Computed values

Task: estimate the rVV10 result for Bi₄SSeTe₄ (space group Pm).
Answer: formation energy -0.27 eV atom⁻¹

Q: What does r²SCAN give for BaCaGaF₇ (space group P2/c)?
A: The formation energy is -3.75 eV atom⁻¹.

Task: estimate the r²SCAN result for Zr4PtCu (space group I422).
Answer: formation energy -0.48 eV atom⁻¹

Q: What does r2SCAN+U give for PbMoF₅ (space group C2/c)?
A: The formation energy is -2.67 eV atom⁻¹.

Task: estimate the MACE-MPA-0 (machine-learned potential) result for BaMgS₂O₈ (space group R3̄).
Answer: formation energy -2.26 eV atom⁻¹

Q: What does r²SCAN give for cesium aluminate (CsAlO₂) (space group Fd3̄m)?
A: The formation energy is -2.79 eV atom⁻¹.

Task: estimate the r2SCAN+rVV10 result for Ba₆Sn₂NF (space group Fm3̄m).
Answer: formation energy -1.35 eV atom⁻¹

Q: What does GGA-PBEsol give for AgRu (space group R3̄m)?
A: The formation energy is 0.55 eV atom⁻¹.